With r2SCAN with HSE06 band edges, we obtain for a Ga-site vacancy in tetragonal GaIr2Nb2Sb (#122) (in the growth that favours it most) a formation energy with Fermi level at valence band top (charge +2) of 2.81 eV and a formation energy with Fermi level at valence band top (charge +1) of 3.18 eV.
With r2SCAN+rVV10 with HSE06 band edges, we obtain for a Hg-site vacancy in orthorhombic Hg2GeO4 (#70) (in equilibrium with the phases into which the crystal would decompose) (remark: further charges may be stable) a formation energy with Fermi level at valence band top (charge 0) of 4.26 eV, a formation energy with Fermi level at valence band top (charge -1) of 5.11 eV and a formation energy with Fermi level at valence band top (charge -2) of 6.38 eV.
Calculations on an In antisite on the Zn site in rhombohedral InZnPS (#160) (in the growth that favours it most) with r2SCAN with HSE06 band edges yield a formation energy with Fermi level at valence band top (charge +1) of -0.98 eV and a formation energy with Fermi level at valence band top (charge -1) of 2.15 eV.
Calculations on N-site O in rocksaline MoMgN2 (in the growth that favours it most) with r2SCAN with HSE06 band edges (remark: further charges may be stable) yield a formation energy with Fermi level at valence band top (charge -1) of 3.19 eV.
Calculations on Bi-site Pb in orthorhombic BiYO3 (#62) (in the growth that favours it most) with r2SCAN with HSE06 band edges yield a formation energy with Fermi level at valence band top (charge 0) of 0.71 eV and a formation energy with Fermi level at valence band top (charge -1) of 1.64 eV.
Calculations on a F-site vacancy in rhombohedral CsBiF6 (cesium hexafluorobismuthate) (#148) (in the growth that favours it most) with r2SCAN with HSE06 band edges yield a formation energy with Fermi level at valence band top (charge +1) of -1.71 eV, a formation energy with Fermi level at valence band top (charge 0) of 1.21 eV and a formation energy with Fermi level at valence band top (charge -1) of 5.71 eV.
Calculations on a W-site vacancy in 2H-tungsten ditelluride (#194) (in the growth that favours it most) with r2SCAN+rVV10 with HSE06 band edges yield a formation energy with Fermi level at valence band top (charge -4) of 7.07 eV.
With r2SCAN with HSE06 band edges, we obtain for Te on As's site in Ti2Rh2SbAs (Pm) (site 1b at 0.62 0.5 0.37, in the growth that favours it most) a formation energy with Fermi level at valence band top (charge +1) of -0.74 eV and a formation energy with Fermi level at valence band top (charge 0) of 0.74 eV.
Calculations on La-site Zr in tetragonal SrLaGaO4 (strontium lanthanum gallate) (#107) (in the growth that favours it most) with r2SCAN with HSE06 band edges (remark: further charges may be stable) yield a formation energy with Fermi level at valence band top (charge +1) of -1.18 eV, a formation energy with Fermi level at valence band top (charge 0) of 3.04 eV and a formation energy with Fermi level at valence band top (charge -1) of 8.36 eV.
Calculations on Ga-site Ru in GaAs (gallium arsenide) (in the growth that favours it most) with r2SCAN with HSE06 band edges yield a formation energy with Fermi level at valence band top (charge +1) of 1.54 eV, a formation energy with Fermi level at valence band top (charge 0) of 2.10 eV and a formation energy with Fermi level at valence band top (charge -2) of 4.86 eV.
Calculations on an O interstitial in rhombohedral Pt3Ca2O8 (#166) (in equilibrium with the phases into which the crystal would decompose) with r2SCAN with HSE06 band edges (remark: further charges may be stable) yield a formation energy with Fermi level at valence band top (charge 0) of 1.71 eV.
Calculations on a S antisite on the Se site in monoclinic Ag2B2SeS3 (#5) (in the growth that favours it most) with r2SCAN with HSE06 band edges (remark: further charges may be stable; Its formation energy is below zero at every Fermi level, so either the crystal takes up this defect in bulk, or a competing phase that would limit it isn't listed) yield a formation energy with Fermi level at valence band top (charge 0) of -0.22 eV, a formation energy with Fermi level at valence band top (charge -1) of 2.15 eV and a formation energy with Fermi level at valence band top (charge -2) of 4.52 eV.